First-principles data

| Crystal | Space group | Theory | Occupation n_5p per In atom | Centre of gravity of the occupied In 5p states with respect to the Fermi energy [eV] |
|---|---|---|---|---|
| Mg$_{3}$Rh$_{2}$PdIn$_{3}$ | P$\bar{6}$2m | r2SCAN | 2.5 | -3.20 |